Computed values

Within r²SCAN, Sc2Rh4GaSn [R-3m] is found to have a states at the Fermi level per eV per atom of its element (Sc 3d) of 0.38, a states at the Fermi level per eV per atom of its element (Rh 4d) of 0.85, a states at the Fermi level per eV per atom of its element (Ga 4s) of 0.016, a states at the Fermi level per eV per atom of its element (Ga 4p) of 0.39, a states at the Fermi level per eV per atom of its element (Sn 5s) of 0.015 and a states at the Fermi level per eV per atom of its element (Sn 5p) of 0.62.